DFT results

SnS(100) on top of AlAs(110) was studied in r2SCAN+rVV10, where its interfacial work of separation equals 0.474 J/m^2, its shortest distance across the interface equals 2.28 Å and its interface dipole (ID) equals -1.04 eV. I4/mmm WSi2(001) on Ia-3 Lu2O3(100) was studied in r2SCAN+rVV10 (remark: this method failed a lab check: work of separation), where its interfacial work of separation equals 1.62 J/m^2.